Simulation summary

β-Si3N4 [P63/m], Ti on Si's site next to a vacancy of N / HSE06 / double acceptor level (-/2-) above Ev: 3.94 eV / double acceptor level (-/2-) below Ec: 1.84 eV / triple acceptor level (2-/3-) above Ev: 5.56 eV / triple acceptor level (2-/3-) below Ec: 0.21 eV
GeNbCl8 [Cmmm] / HSE06 / theoretical band-gap energy: 2.14 eV
Cs3Rb(O2)4 [I-42m] / r2SCAN+rVV10 / Vzz at the Rb nucleus: 0.053 ×10²¹ V/m² / electric field gradient asymmetry η at the rubidium nucleus: 0.00 / magnitude of the Rb quadrupole coupling constant: 0.170 MHz / highest Rb NQR frequency: 0.085 MHz
ScU3O10 [P-1] / HSE06 / theoretical minimum direct band gap: 2.70 eV
Ta3Ga [Pm-3n] / HSE06 (remark: doubtful: it includes the strain energy of another functional's geometry) / ΔHf: -0.15 eV atom⁻¹
Sb3Te [R-3m] / r2SCAN+rVV10 / (ρλ)_max (worst transport axis): 8.21 ×10⁻¹⁶ Ω m²
Sr3CoN3 [P63/m], absolute temperature 600 K / r2SCAN / phonon thermal conductivity along the a axis: 2.3 W m⁻¹ K⁻¹ / b-direction phonon thermal conductivity kph: 2.3 W m⁻¹ K⁻¹ / κ_lat (c axis): 3.6 W m⁻¹ K⁻¹
BaHfSe3 [Pnma] / an optimally tuned hybrid (PBE-based, with a spin-orbit correction) / theoretical direct–fundamental bandgap difference (optimally tuned hybrid functional): 0.00 eV